Calculated properties

Cu3PS4 in P21; PET-OMAD-S (machine-learned potential); cell volume 277.1 Å³; number of atoms in the cell 16
Ni3Sn-type LaAl3 in P63/mmc; SCAN; cell volume 177.8 Å³; number of atoms in the cell 8
BaZn in Cmcm; DFT-r2SCAN; cell volume (8 atoms) 279.0 Å³; volume per atom 34.87 Å³
AlB5N6 in R32; PBE+D3(BJ); cell volume (hexagonal axes, Z = 3) 342.3 Å³
YAg3Al in P2_1/m; DFT-r2SCAN; cell volume 195.7 Å³; number of atoms in the cell 10; volume per atom 19.57 Å³
Mo2SSe3 in Pmm2; GFN1-xTB (tight binding) (remark: doubtful: it relaxed to a cell whose proportions differ from the given one's by over 8%); cell volume 235.5 Å³; number of atoms in the cell 12
Ni8TiGeSi6 in R3; AM05; cell volume (hexagonal axes, 48 atoms) 555.4 Å³
Pd2AuAgSn4 in P-3m1; SevenNet-l3i5 (machine-learned potential); cell volume (8 atoms) 178.0 Å³
KHS (potassium hydrogen sulfide) in I4/m; DFT-HSE06; cell volume 510.1 Å³; number of formula units Z 8
BeZn4S4Te in R3m; HSEsol; cell volume (hexagonal axes) 595.7 Å³; number of atoms in the cell 30
MgNi2H3 in I4/mmm; DFT-r2SCAN; cell volume (12 atoms) 92.76 Å³
Li2SiGe3As6 in P1; DFT-r2SCAN; cell volume 271.4 Å³; number of formula units Z 1; volume per atom 22.62 Å³